Q: What does PBE give for Mg2Ge2As3P (No. 5)?
A: The conventional cell volume is 396.3 Å³ and the number of formula units Z is 2.

Task: estimate the r2SCAN result for SrMgAuSiGe (C2221).
Answer: conventional cell volume 421.7 Å³ and number of atoms in the cell 20

Task: estimate the LDA result for MgCdZnSe2S (No. 5).
Answer: conventional cell volume (24 atoms) 574.1 Å³

Task: estimate the PBEsol result for Zr3AlC (No. 63).
Answer: conventional cell volume (20 atoms) 353.8 Å³

Task: estimate the PET-OMAD-S (machine-learned potential) result for KCuSi2 (No. 123).
Answer: conventional cell volume (Z = 1) 153.0 Å³

Task: estimate the LDA result for Ta2VN3 (No. 187).
Answer: conventional cell volume (6 atoms) 58.18 Å³

Task: estimate the rVV10 result for carbon ditelluride (CTe2) (No. 62).
Answer: conventional cell volume (12 atoms) 402.8 Å³

Task: estimate the optPBE-vdW result for HgAl2SeTe3 (No. 1).
Answer: conventional cell volume 225.4 Å³, number of atoms in the cell 7 and volume per atom 32.20 Å³

Task: estimate the r2SCAN result for LiSrAs (No. 62).
Answer: conventional cell volume (Z = 4) 279.6 Å³ and volume per atom 23.30 Å³

Task: estimate the SevenNet-l3i5 (machine-learned potential) result for MgZn2Se3 (No. 119).
Answer: conventional cell volume (12 atoms) 297.1 Å³ and volume per atom 24.76 Å³

Task: estimate the PBEsol result for CdHgZn3S5 (R3m).
Answer: conventional cell volume (hexagonal axes) 644.1 Å³ and number of atoms in the cell 30

Q: What does TM give for Pt4Zn3Al (No. 139)?
A: The conventional cell volume is 223.8 Å³ and the number of atoms in the cell is 16.